Computed values

formula	space group	method	unit cell volume (hexagonal axes) [Å³]	number of formula units Z
Mg3AlGaO6	R3m	MACE-MPA-0 (machine-learned potential)	371.9	3